Calculated properties

Within r2SCAN, LaBiAl<sub>2</sub>O<sub>6</sub> (space group Imm2, orthorhombic) (uniaxial ε_[100] = +3%, ε<sub>⊥</sub> = 0) is found to have a computed E<sub>gap</sub> of 4.0 eV.
Within r2SCAN, LaAu<sub>2</sub>ZnSi (space group I-4m2, tetragonal) is found to have a free-carrier plasma energy without interband screening of 4.78 eV, a smallest eigenvalue of the unscreened plasma frequency tensor of 3.96 eV, a lowest plasmon energy ħω_pl of 12.81 eV, a Q<sub>LSP</sub> (−ε′/ε″) at 633 nm of 0.12, a total solar absorptance of an opaque surface of 41 % and a T<sub>lum</sub> (film thickness 10 nm) of 22 %.
Al5P2AsBi2 (space group C2) was studied in PBEsol, where its enthalpy of formation equals -0.2 eV per atom.
Within r2SCAN, LaIrCuGa<sub>5</sub> (space group Imm2, orthorhombic) is found to have an elastic constant C<sub>11</sub> of 144 GPa, an elastic constant C<sub>12</sub> of 76.5 GPa, an elastic constant C<sub>13</sub> of 57.9 GPa, an elastic constant C<sub>22</sub> of 167 GPa, an elastic constant C<sub>23</sub> of 84.3 GPa and an elastic constant C<sub>33</sub> of 146 GPa.
amorphous 56.1SnO<sub>2</sub>·26.6Ga<sub>2</sub>O<sub>3</sub>·17.3In<sub>2</sub>O<sub>3</sub> was studied in r2SCAN (remark: a learned potential made the glass), where its static dielectric constant ε<sub>0</sub> equals 14.065.
Ti<sub>3</sub>GaC<sub>2</sub> MAX phase was studied in LDA, where its average volume per atom equals 12 Å³/atom.
Within r2SCAN, RbNpGeO<sub>5</sub> (space group C2/c, monoclinic) is found to have a density of states effective mass for electrons of 5.3 m_0, an effective conduction band density of states (300 K) of 3.1e+20 cm^-3, a CB1–CB2 separation within the CBM spin channel of 0.00 eV, a m<sub>h</sub>* of 23 m_0, a hole density-of-states effective mass of 14 m_0 and an effective density of states for holes at room temperature of 1.3e+21 cm^-3.
crystalline Nb<sub>3</sub>Mo/a-HfO<sub>2</sub>, with 7 O/nm² at the interface was studied in r2SCAN (remark: a learned potential made the glass), where its electrode work function (WF) after interface cleavage equals 5.312 eV and its unrelaxed work of adhesion equals 3.647 J m-2.
Y6P5Te (space group C2/m) was studied in r2SCAN, where its K<sub>0</sub> equals 86 GPa.
Zn2SSe (space group P-4m2) was studied in PBE0@PBE, where its computed min. direct gap equals 3.490 eV.
GdYPI2 (space group P3m1) was studied in r2SCAN+rVV10, where its computed fundamental gap including spin–orbit effects equals 0.00 eV.
YMnCoSi<sub>2</sub> (space group P4/nmm, tetragonal) (double counting: fixed, bands: r2scan, kelvin: 600) was studied in r2SCAN+DMFT at 600 K with a fixed double counting, paramagnetic, where its DMFT spectral gap in the paramagnetic state equals 0.0 eV.
V<sub>3</sub>CrMn (space group Cmcm, orthorhombic) was studied in r2SCAN+rVV10, where its enthalpy of formation equals -0.1 eV per atom.
AgIn<sub>2</sub>AsSe<sub>2</sub> (space group Cm, monoclinic) was studied in r2SCAN+rVV10, where its K<sub>0</sub> equals 55 GPa.
Within r2SCAN with HSE06 band edges, the MoNi<sub>4</sub>–GaN(10-10) interface (remark: this method failed its lab check) is found to have a Schottky barrier to the conduction band of 1.02 eV and a Schottky barrier to the valence band of 2.13 eV.
As measured, AlN (F-43m) has a zone-centre LO phonon of 897 cm⁻¹ (zincblende). AlN (space group F-43m) was studied in r2SCAN+D4, where its ω<sub>max</sub>(Γ) with LO-TO splitting equals 918 cm-1 and its LO phonon frequency at Γ equals 918 cm-1.
Ba<sub>2</sub>Cd<sub>2</sub>AsSbF<sub>2</sub> (space group P4mm, tetragonal) was studied in PET-MAD-S 1.6 (machine-learned potential), where its min. optical phonon freq. at Γ (imag. as negative) equals 52.82 cm-1.
Zn<sub>2</sub>(BO<sub>3</sub>)(OH) (space group P2<sub>1</sub>, monoclinic) was studied in r2SCAN, where its rms vibrational amplitude of B in the a direction at 298 K equals 0.109 Å, its root-mean-square displacement of boron atoms along b at 298 K equals 0.084 Å, its root-mean-square displacement of boron along the c axis at 298 K equals 0.110 Å, its rms vibrational amplitude of O in the a direction at 298 K equals 0.129 Å, its root-mean-square displacement of oxygen atoms along b at 298 K equals 0.104 Å and its root-mean-square displacement of oxygen along the c axis at 298 K equals 0.132 Å.
Within r2SCAN, Ir<sub>5</sub>Pt (space group P4/mmm, tetragonal) is found to have a density of states N(E) averaged over approximately E<sub>F</sub> ± 0.2 eV of 0.977 states/eV per atom.
YPt<sub>7</sub>Sn<sub>2</sub>Ge<sub>2</sub> (space group I4/mmm, tetragonal) was studied in r2SCAN, where its wavelength at the reflectance minimum equals 520 nm and its reflectance at the dip equals 52 %.
Conduction electrons in Ba<sub>3</sub>Sc<sub>2</sub>O<sub>5</sub>S (space group P4/mmm, tetragonal) was studied in HSE06+SOC, where its peak thermoelectric power factor per relaxation time at room temperature for a thermopower magnitude of 100 μV/K or more equals 3.6 ×10¹⁰ W/(m K² s).
Ga<sub>4</sub>B<sub>3</sub>As<sub>7</sub> (space group R3m, rhombohedral) was studied in HSE06, where its enthalpy of formation equals -0.1 eV per atom.
Within r2SCAN, Ba2SrPt7B2 (space group R-3m) is found to have a DOS at the Fermi level of 0.18 per eV per atom.
Sc<sub>2</sub>MnPd<sub>5</sub> (space group Pbam, orthorhombic) was studied in r2SCAN, where its modulus of the manganese nuclear quadrupole coupling e²Qq/h equals 23.2 MHz and its highest ν<sub>NQR</sub>(Mn) equals 6.69 MHz.
Sr<sub>5</sub>Ag<sub>2</sub>Bi<sub>5</sub> (space group C2/m, monoclinic) was studied in r2SCAN+rVV10, where its K<sub>0</sub> equals 38 GPa.
Within r2SCAN, CuCrZrS<sub>4</sub> (space group Cm, monoclinic) is found to have a max. phonon frequency of 396 cm-1, a frequency of the highest longitudinal optical (LO) mode at the Γ point of 388 cm-1, an average phonon frequency ⟨ω⟩ of 216 cm-1, a Debye characteristic temperature from the first moment of the phonon spectrum of 414 K, a widest phononic band gap of 0 cm-1 and a vibrational energy at 0 K of 40.2 meV per atom.
Within r2SCAN, the (10-12) surface of MnSe (space group P63/mmc) (remark: perhaps lowered by a distortion) is found to have a surface energy per unit area of 0.6 J m-2.
C<sub>16</sub>H<sub>16</sub>O<sub>14</sub>U (space group P-1, triclinic) was studied in HSE06, where its computed E<sub>g</sub> (direct) equals 2.90 eV, its computed fundamental gap including spin–orbit effects equals 2.72 eV and its computed direct gap E<sub>g</sub>,dir with spin-orbit coupling included equals 2.72 eV.
Within HSE06, a S-on-Zn antisite defect in MgZn<sub>3</sub>S<sub>4</sub> (space group I-42m, tetragonal) (Wyckoff 4d, x = 0, y = 0.5, z = 0.25) (remark: further charges may be stable) is found to have a charge-state transition level (-2/-1) referenced to the VBM of 2.44 eV and a charge-state transition level (-2/-1) under the CBM of 1.17 eV.
Sr<sub>3</sub>P<sub>3</sub>O<sub>10</sub>Cl (space group Pnma, orthorhombic) was studied in r2SCAN+SOC, where its spin-splitting energy ΔE (VB) equals 0.00 meV, its VB spin-splitting coefficient α equals 0.00 eV Å, its conduction-band spin splitting equals 0.00 meV and its k-linear conduction-band spin-splitting coefficient equals 0.00 eV Å.
Within r2SCAN, magnesium titanium trioxide (space group P-1, triclinic) is found to have a c<sub>V</sub>(298 K) of 0.745 kJ/(kg K).
Within r2SCAN, Sr<sub>2</sub>Ag<sub>9</sub>Zn<sub>6</sub> (space group P6/mmm, hexagonal) is found to have a color coordinate L* of 88, an a* coordinate in CIELAB color space of -3, a CIE 1976 b* coordinate of 7 and a CIE 1976 a,b chroma of 7.